Calculated properties

ordered Sn0.8Ge0.2Se in I4, electrons as charge carriers | r²SCAN+SOC (remark: The undoped crystal's own electrons and holes change the coefficient by 10 μV/K or more up to 10¹⁹ per cm³ at 600 K and up to 10²⁰ at 900 K, and the second set's often at heavier doping and lower temperature too. Those values hang on the gap, and on giving electrons and holes the same relaxation time. r2SCAN usually makes a gap too narrow. HSE06 gives these bands a gap of 0.34 eV) | highest power factor over relaxation time (300 K) 14 ×10¹⁰ W/(m K² s) | highest power factor over relaxation time (600 K) 36 ×10¹⁰ W/(m K² s) | highest power factor over relaxation time (900 K) 67 ×10¹⁰ W/(m K² s)
Sc2V3Ge4 in P21/c | DFT-r2SCAN | electrons per atom (filled shells, Sc 3d) 2.0 | band centre from the Fermi level (filled shells, Sc 3d) -2.11 eV | electrons per atom (filled shells, V 3d) 4.0 | band centre from the Fermi level (filled shells, V 3d) -1.69 eV | electrons per atom (filled shells, Ge 4s) 1.4 | band centre from the Fermi level (filled shells, Ge 4s) -9.25 eV
CaNi2(PO4)2 in C2/c | r²SCAN+U | elastic constant (C46) 8.1 GPa
CaZnAlGe2 in P3m1, spin-orbit: if heavy | isotropic Eliashberg theory in r²SCAN | superconducting temperature by isotropic Eliashberg theory 0.2 K